rhombohedral Li2SiTeO6 [R3] by MS2 → unit cell volume (hexagonal axes) 296.4 Å³, number of formula units Z 3
LuHCl2 [P63/mmc] by rev-vdW-DF2 → volume of the unit cell 147.6 Å³, number of formula units Z 2, volume per atom 18.45 Å³
orthorhombic La3GaSe6 [Cmc2_1] by DFT-r2SCAN → unit cell volume 1188 Å³, number of atoms in the cell 40
monoclinic WNb4 [C2/m] by r²SCAN+SOC → unit cell volume 175.0 Å³, number of formula units Z 2